Q: What does r2SCAN give for MgHfCo₂ (space group No. 123)?
A: The total magnetic moment is 0.00 μB per formula unit.

Q: What does r2SCAN give for Hf3Zr3Mo4N6S8Br3F3 (space group P3)?
A: The total magnetic moment is 0.00 μB per formula unit.

Q: What does r²SCAN+D4 give for C₂H₃N₂Br₂ (space group No. 2)?
A: The total magnetic moment is 0.00 μB per formula unit.

Q: What does LDA+SOC give for MnIrTe (space group F-43m)?
A: The total magnetic moment is 3.97 μB per formula unit.

Q: What does r²SCAN+rVV10 give for CsGaCrF6 (space group P41)?
A: The total magnetic moment is 4.00 μB per formula unit.

Task: estimate the r2SCAN result for Mn₄GaGe (space group No. 187).
Answer: total magnetic moment 0.00 μB per formula unit

Q: What does r2SCAN give for La₃Cu₃As₄ (space group No. 220)?
A: The total magnetic moment is 0.00 μB per formula unit.

Task: estimate the r²SCAN+U result for MnSnO₄ (space group No. 14).
Answer: total magnetic moment 0.00 μB per formula unit

Task: estimate the r2SCAN result for CaMg₂MnSe₄ (space group No. 139).
Answer: total magnetic moment 0.00 μB per formula unit

Q: What does r²SCAN+rVV10 give for (CO₂)(Br₂) (space group No. 14)?
A: The total magnetic moment is 0.00 μB per formula unit.

Task: estimate the r2SCAN result for Ca₂Tl₅Sb (space group No. 123).
Answer: total magnetic moment 0.00 μB per formula unit

Q: What does r2SCAN give for Tm₆O₇Se₂ (space group No. 164) (remark: 4f moments left out)?
A: The total magnetic moment is 0.00 μB per formula unit.